First-principles data

We ran HSE06 with spin–orbit coupling on electrons in antifluorite Mg2Sn (Fm-3m) and found that its maximum power factor divided by relaxation time at 300 K with a Seebeck coefficient magnitude of at least 100 μV/K is 8.2 ×10¹⁰ W/(m K² s) and its maximum power factor divided by relaxation time at 600 K with a Seebeck coefficient magnitude of at least 100 μV/K is 47 ×10¹⁰ W/(m K² s). When Hg on Cd's site in HgCd3Se4 (Pmn21) (site 2a at 0 0.83 0.5, in the growth that favours it most) is calculated with r2SCAN+rVV10 with HSE06 band edges, the defect formation energy at mid-gap is 0.07 eV. We ran r2SCAN with HSE06 band edges on the Ga$_{i}$ defect in ScGa$_{7}$N$_{8}$ (#8) (remark: further charges may be stable) and found that its zero-phonon energy for hole capture at a centre of charge +1 is 2.20 eV, its reorganization energy for hole capture by the q = +1 defect is 0.92 eV, its mean phonon energy ħω for hole capture at q = +1 is 49 meV, its lower bound on the Huang–Rhys factor S for hole capture in charge state +1 is 18.9, its classical hole capture barrier from the configuration coordinate diagram (initial charge +1) is 0.45 eV and its photoluminescence peak energy for radiative recombination of a valence-band hole with the defect in charge state +1 is 1.28 eV. We ran r2SCAN with HSE06 band edges on the P$_{C}$ defect in zincblende carborundum (at the allowed chemical potentials that minimize its formation energy) (remark: further charges may be stable) and found that its energy of formation for net charge +1 with the electron chemical potential at the VBM is -0.12 eV and its energy of formation for net charge 0 with the electron chemical potential at the VBM is 2.07 eV.